Simulation summary

We ran hybrid DFT (HSE06) on tetragonal zirconium titanium copper nitride ZrTi2CuN in P4/mmm and found that its volume of the unit cell is 72.70 Å³, its number of atoms in the cell is 5 and its volume per atom is 14.54 Å³. When tetragonal intermetallic SrPd2Zn2 in I4/mmm is calculated with DFT (r2SCAN), the cell volume V (20 atoms) is 394.0 Å³ and the volume per atom is 19.70 Å³. When orthorhombic intermetallic Ca3RhBi3 in Pnma is calculated with DFT (r2SCAN), the unit cell volume (28 atoms) is 841.1 Å³ and the volume per atom is 30.04 Å³. When hexagonal VHI in P63/mmc is calculated with DFT-PBE, the unit-cell volume (Z = 2) is 142.5 Å³.